Computed values

## WO3 (P21/c)
r²SCAN results
C44: 71.7 GPa
C55: 65.5 GPa
C66: 56.6 GPa
C15: 2.7 GPa
C25: 5.2 GPa
C35: -7.4 GPa

## CoPd2Te2 (No. 72)
r²SCAN results
C11: 147 GPa
C12: 51.8 GPa
C13: 78.7 GPa
C22: 149 GPa
C23: 82.9 GPa
C33: 186 GPa

## Pt6ZnBi (P4/mmm)
r²SCAN results
C11: 271 GPa
C12: 178 GPa
C13: 174 GPa
C33: 262 GPa
C44: 61.5 GPa
C66: 69.3 GPa

## MgTiRhGa (No. 216)
r²SCAN results
C11: 171 GPa
C12: 129 GPa
C44: 102 GPa

## Ba3Ag3In8 (No. 71)
r²SCAN results
C44: 30.0 GPa
C55: 18.7 GPa
C66: 33.7 GPa

## Al9CrO12(BO3)2 (No. 1)
r²SCAN+U results
C11: 339 GPa
C12: 132 GPa
C13: 111 GPa
C22: 262 GPa
C23: 124 GPa
C33: 237 GPa

## Ba2Pt6SiAs (R-3m)
r²SCAN results
C11: 185 GPa
C12: 99.6 GPa
C13: 91.3 GPa
C33: 169 GPa
C44: 25.2 GPa
C14: -10.6 GPa

## Ti2Se9 (No. 2)
r²SCAN+rVV10 results
C44: 14.1 GPa
C55: 11.0 GPa
C66: 11.9 GPa
C14: 4.1 GPa
C15: 7.6 GPa
C16: 5.9 GPa

## TlSbP2S6 (No. 4)
r²SCAN+rVV10 results
C44: 18.1 GPa
C55: 14.2 GPa
C66: 11.4 GPa
C15: 2.5 GPa
C25: 0.0 GPa
C35: 3.5 GPa

## CuMg14NiO16 (No. 123)
r²SCAN+U results
C11: 305 GPa
C12: 96.6 GPa
C13: 107 GPa
C33: 300 GPa
C44: 145 GPa
C66: 144 GPa

## Tb2MgGe2 (No. 127)
r²SCAN results
C11: 134 GPa
C12: 44.2 GPa
C13: 52.4 GPa
C33: 144 GPa
C44: 80.7 GPa
C66: 70.4 GPa

## V2O5 (No. 55)
r²SCAN results
C11: 31.4 GPa
C12: 37.0 GPa
C13: 2.8 GPa
C22: 111 GPa
C23: 8.6 GPa
C33: 174 GPa

## HfCu3 (No. 59)
r²SCAN results
C44: 50.5 GPa
C55: 26.6 GPa
C66: 46.0 GPa

## Co3Al2B2 (No. 65)
r²SCAN results
C44: 131 GPa
C55: 164 GPa
C66: 132 GPa

## Sr2Rh3PdSn4 (No. 115)
r²SCAN results
C11: 132 GPa
C12: 61.9 GPa
C13: 87.6 GPa
C33: 119 GPa
C66: 9.0 GPa

## Y2PtB10 (No. 55)
r²SCAN results
C11: 344 GPa
C12: 189 GPa
C13: 58.0 GPa
C22: 353 GPa
C23: 55.6 GPa
C33: 466 GPa

## Fe2Pd2Au (No. 12)
r²SCAN results
C44: 51.7 GPa
C55: 43.2 GPa
C66: 93.8 GPa
C15: 36.3 GPa
C25: -12.6 GPa
C35: -32.4 GPa

## Ni(ClO4)2 (R-3)
r²SCAN+rVV10 results
C15: 1.5 GPa

## Sc2RuSnC (No. 123)
r²SCAN results
C11: 231 GPa
C12: 47.2 GPa
C13: 89.6 GPa
C33: 358 GPa
C44: 57.5 GPa
C66: 40.6 GPa

## Ba3CuAu3 (Imm2)
r²SCAN results
C11: 56.3 GPa
C12: 29.0 GPa
C13: 22.2 GPa
C22: 60.1 GPa
C23: 25.3 GPa
C33: 44.8 GPa

## Ti6CoBi2 (No. 189)
r²SCAN results
C11: 180 GPa
C12: 91.3 GPa
C13: 65.3 GPa
C33: 161 GPa
C44: 67.7 GPa

## TaNbCrRu (No. 99)
r²SCAN results
C11: 451 GPa
C12: 145 GPa
C13: 144 GPa
C33: 457 GPa
C44: 76.1 GPa
C66: 82.1 GPa

## Ca2In3Bi3 (No. 47)
r²SCAN+rVV10 results
C44: 10.4 GPa
C55: 16.7 GPa
C66: 19.0 GPa

## Sc3Mg7 (No. 12)
r²SCAN results
C46: -9.8 GPa

## WNi3Zn2 (P4/mmm)
r²SCAN results
C11: 348 GPa
C12: 114 GPa
C13: 161 GPa
C33: 238 GPa
C44: 137 GPa
C66: 64.5 GPa

## Zr2Ir6B (No. 225)
r²SCAN results
C11: 484 GPa
C12: 196 GPa
C44: 161 GPa

## SnGe3O8 (Immm)
r²SCAN results
C11: 538 GPa
C12: 194 GPa
C13: 144 GPa
C22: 482 GPa
C23: 2.4 GPa
C33: 469 GPa

## ScHf2Mn9 (No. 1)
r²SCAN results
C45: -0.8 GPa
C46: -2.4 GPa
C56: 1.6 GPa

## Rb3CaZn2F9 (No. 164)
r²SCAN results
C11: 118 GPa
C12: 48.2 GPa
C13: 50.2 GPa
C33: 113 GPa
C44: 38.0 GPa
C14: -3.1 GPa

## LaCo12B6 (No. 166)
r²SCAN results
C11: 365 GPa
C12: 144 GPa
C13: 118 GPa
C33: 388 GPa
C44: 128 GPa
C14: -17.5 GPa

## Ti3O2 (No. 167)
r²SCAN results
C11: 382 GPa
C12: 102 GPa
C13: 164 GPa
C33: 322 GPa
C44: 130 GPa
C14: -16.6 GPa

## Cu3Au4Al2 (No. 12)
r²SCAN results
C44: 34.2 GPa
C55: 31.6 GPa
C66: 57.6 GPa
C15: 27.2 GPa
C25: -18.8 GPa
C35: -13.6 GPa